Simulation summary

1. La7Rh3 (P6_3mc): r²SCAN total spin moment 0.00 μB per formula unit
2. La2V2O3Se2 (I4/mmm): r²SCAN total magnetic moment per formula unit 0.00 μB
3. V4Bi2O9 (Pbam): r²SCAN (remark: another spin order may be lower) total magnetization per formula unit 8.01 μ_B
4. YGa (Cmcm): r²SCAN total magnetization per formula unit 0.25 μ_B
5. CeThO4 (P4/mmm): r2SCAN+rVV10 net magnetic moment 0.00 μB per formula unit
6. RhCo4Ga5 (P4/mmm): r²SCAN (remark: other calculations of this phase find no net moment) total magnetic moment 2.08 μB per formula unit
7. RbBiZnTe3 (Cmcm): r2SCAN+rVV10 total magnetic moment 0.00 μB per formula unit
8. MgMnSSe (R3m): GGA-PBE (remark: not the ground state) net magnetic moment 5.00 μB per formula unit
9. aluminum antimonide (AlSb): r²SCAN magnetic moment per formula unit 0.00 μB
10. Li5VNi4O10 (R-3m): r²SCAN (remark: another spin order may be lower) total spin moment per formula unit 6.0 μB
11. Cs2Se2 (P-62m): r2SCAN+rVV10 total magnetic moment 0.00 μB per formula unit
12. Cr2GaB (P6_3/mmc): GGA-PBEsol magnetic moment 0.00 μB/formula unit
13. FePdAs (P-62m): GGA-PBE (remark: another spin order may be lower) magnetic moment per formula unit 2.75 μB
14. CdPb3 (Pm-3m): r²SCAN net moment 0.00 μB/formula unit
15. Ti2MoCo (P4/mmm): r²SCAN total spin moment 0.49 μB per formula unit
16. NaMnFeF6 (P321): r2SCAN+U total spin moment per formula unit 0.00 μB
17. La2MnGaO6 (P2_1/c): GGA-PBE total spin moment 0.00 μB/formula unit
18. Al3BN4 (I-42m): r²SCAN total spin moment 0.00 μB/formula unit
19. CrMn2Co (Fm-3m): vdW-DF-C09 (remark: doubtful) total spin moment 4.92 μB/formula unit
20. RbCr2F6 (C2/c): r2SCAN+U (remark: the magnetic order is undecided) net magnetic moment 0.00 μB/formula unit
21. Cu2ZnPbO4 (P-3m1): PBE+U net moment per formula unit 0.00 μB
22. CaCoTeO6 (Cc): r2SCAN+U total spin moment 1.00 μB per formula unit
23. NbVF6 (P-1): r2SCAN+U+rVV10 magnetic moment per formula unit 4.0 μB
24. Sc7Pt3 (P6_3mc): r²SCAN total magnetic moment 2.87 μB per formula unit